Simulation summary

PBEsol run on Ga4CdP4Se (space group Cm) finished: hole conductivity effective mass (directional harmonic mean) = 0.225 m0
r²SCAN shifted to the HSE06 gap run on SmPtF7 (space group P21/c) (remark: 4f levels left out) finished: direct-transition absorption onset at α = 1 × 10⁴ cm⁻¹ = 4.89 eV, calculated optical absorption onset relative to E_g = 0.19 eV, direct-transition absorption onset at α = 10 × 10⁴ cm⁻¹ = 7.10 eV, linear absorption coefficient (direct transitions, 589 nm) = 0.00 per μm, limiting efficiency of a 0.5-micrometre-thick solar cell based on the direct absorption spectrum = 0.0 %
r²SCAN+rVV10 run on Y6Te2Se (space group C2/m) finished: occupation n_4p per Se atom = 4.5, band center ε_4p − E_F of occupied Se states = -5.10 eV
r²SCAN run on B82-AlZr2 finished: imaginary part of the dielectric constant due to interband transitions at 0.5 eV = 24, imaginary part of the dielectric constant due to interband transitions at 0.75 eV = 22, imaginary part of the dielectric constant due to interband transitions at 1 eV = 26, imaginary part of the dielectric constant due to interband transitions at 1.25 eV = 26, imaginary part of the dielectric constant due to interband transitions at 1.5 eV = 23, imaginary part of the dielectric constant due to interband transitions at 2 eV = 22
r²SCAN run on CuMgF4 (space group P2_1/c) finished: magnetization M = 0.17 μB per atom
r²SCAN+rVV10 run on UCs2O2Cl4 (space group C2/m) finished: B/G ratio = 2.50, v_l = 2.56 km/s, speed of sound (transverse waves) = 1.31 km/s, average acoustic velocity = 1.46 km/s, θ_D = 143 K, minimum lattice thermal conductivity κ_min = 0.31 W/m-K
PBEsol+DMFT run on SnNi7 (space group P-6m2) finished: maximum PM-phase persistent d-shell moment = 0.324 Bohr magnetons, largest instantaneous d-electron local moment = 1.045 Bohr magnetons, mass enhancement m*/m = 2.042
r²SCAN+rVV10 run on ZrIn3Cl7 (space group Cm) finished: conduction-band effective mass = 2.70 m0